Calculated properties

Ca<sub>3</sub>Cu<sub>2</sub>Zn<sub>2</sub>As<sub>4</sub> (P-3m1), electrons in the conduction band
functional: r2SCAN + spin-orbit coupling
remark: The undoped crystal's own electrons and holes change the coefficient by 10 μV/K or more up to 10¹⁸ per cm³ at 300 K, up to 10¹⁹ at 600 K and up to 10²⁰ at 900 K, and the second set's often at heavier doping and lower temperature too. Those values, of which some even have their sign reversed, hang on the gap, and on giving electrons and holes the same relaxation time. r2SCAN usually makes a gap too narrow. HSE06 gives these bands a gap of 0.61 eV
(PF/τ)_max (300 K, abs(S) ≥ 100 μV/K): 11 ×10¹⁰ W/(m K² s)

Mg<sub>3</sub>Cu<sub>2</sub>Zn<sub>2</sub>P<sub>4</sub> (P-3m1), electrons in the conduction band
functional: r2SCAN + spin-orbit coupling
remark: The undoped crystal's own electrons and holes change the coefficient by 10 μV/K or more up to 10²⁰ per cm³ at 300 K, up to 10²⁰ at 600 K and up to 10²⁰ at 900 K, and the second set's often at heavier doping and lower temperature too. Those values hang on the overlap, and on giving electrons and holes the same relaxation time. r2SCAN can close a real gap. HSE06 gives these bands a gap of 0.13 eV
peak thermoelectric power factor per relaxation time at 300 K: 5.7 ×10¹⁰ W/(m K² s)
peak thermoelectric power factor per relaxation time at 600 K: 18 ×10¹⁰ W/(m K² s)
peak thermoelectric power factor per relaxation time at 900 K: 36 ×10¹⁰ W/(m K² s)

RhPO<sub>4</sub> (rhodium phosphate) (Imma), electrons in the conduction band
functional: r2SCAN + spin-orbit coupling
peak thermoelectric power factor per relaxation time at 300 K: 27 ×10¹⁰ W/(m K² s)
peak thermoelectric power factor per relaxation time at 600 K: 37 ×10¹⁰ W/(m K² s)
peak thermoelectric power factor per relaxation time at 900 K: 38 ×10¹⁰ W/(m K² s)

maricite-type AgMgVO<sub>4</sub>, hole transport
functional: r2SCAN + spin-orbit coupling
peak thermoelectric power factor per relaxation time at 300 K: 23 ×10¹⁰ W/(m K² s)
peak thermoelectric power factor per relaxation time at 600 K: 34 ×10¹⁰ W/(m K² s)
peak thermoelectric power factor per relaxation time at 900 K: 37 ×10¹⁰ W/(m K² s)

Ag9GaS6 (P1), holes
functional: r2SCAN + spin-orbit coupling
remark: The undoped crystal's own electrons and holes change the coefficient by 10 μV/K or more up to 10¹⁹ per cm³ at 600 K and up to 10²⁰ at 900 K, and the second set's often at heavier doping and lower temperature too. Those values, of which some even have their sign reversed, hang on the gap, and on giving electrons and holes the same relaxation time. r2SCAN usually makes a gap too narrow. HSE06 gives these bands a gap of 0.89 eV
peak thermoelectric power factor per relaxation time at 300 K: 7.8 ×10¹⁰ W/(m K² s)
peak thermoelectric power factor per relaxation time at 600 K: 19 ×10¹⁰ W/(m K² s)
peak thermoelectric power factor per relaxation time at 900 K: 26 ×10¹⁰ W/(m K² s)

RbCdAuS<sub>2</sub> (Pcca), hole transport
functional: HSE06 + spin-orbit coupling
peak thermoelectric power factor per relaxation time at 300 K: 4.5 ×10¹⁰ W/(m K² s)
peak thermoelectric power factor per relaxation time at 600 K: 12 ×10¹⁰ W/(m K² s)
peak thermoelectric power factor per relaxation time at 900 K: 21 ×10¹⁰ W/(m K² s)

Ba2YNbO6 (Fm-3m), holes
functional: HSE06 + spin-orbit coupling
peak thermoelectric power factor per relaxation time at 300 K: 35 ×10¹⁰ W/(m K² s)
peak thermoelectric power factor per relaxation time at 600 K: 62 ×10¹⁰ W/(m K² s)
peak thermoelectric power factor per relaxation time at 900 K: 76 ×10¹⁰ W/(m K² s)

AgPdO<sub>2</sub> (P2/m), hole transport
functional: HSE06 + spin-orbit coupling
peak thermoelectric power factor per relaxation time at 300 K: 14 ×10¹⁰ W/(m K² s)
peak thermoelectric power factor per relaxation time at 600 K: 30 ×10¹⁰ W/(m K² s)
peak thermoelectric power factor per relaxation time at 900 K: 43 ×10¹⁰ W/(m K² s)

Cu2Ga2SeS3 (C2), holes
functional: HSE06 + spin-orbit coupling
(PF/τ)_max (300 K, abs(S) ≥ 100 μV/K): 13 ×10¹⁰ W/(m K² s)

CaBi<sub>2</sub>O<sub>4</sub> (C2/m), electrons in the conduction band
functional: r2SCAN + spin-orbit coupling
peak thermoelectric power factor per relaxation time at 300 K: 3.6 ×10¹⁰ W/(m K² s)
peak thermoelectric power factor per relaxation time at 600 K: 9.9 ×10¹⁰ W/(m K² s)
peak thermoelectric power factor per relaxation time at 900 K: 18 ×10¹⁰ W/(m K² s)

TlNdSe<sub>2</sub> (R-3m), electrons in the conduction band
functional: r2SCAN + spin-orbit coupling
peak thermoelectric power factor per relaxation time at 300 K: 24 ×10¹⁰ W/(m K² s)
peak thermoelectric power factor per relaxation time at 600 K: 52 ×10¹⁰ W/(m K² s)
peak thermoelectric power factor per relaxation time at 900 K: 76 ×10¹⁰ W/(m K² s)

BaMg(CO3)2 (R-3m), holes
functional: HSE06 + spin-orbit coupling
peak thermoelectric power factor per relaxation time at 300 K: 8.0 ×10¹⁰ W/(m K² s)
peak thermoelectric power factor per relaxation time at 600 K: 20 ×10¹⁰ W/(m K² s)
peak thermoelectric power factor per relaxation time at 900 K: 33 ×10¹⁰ W/(m K² s)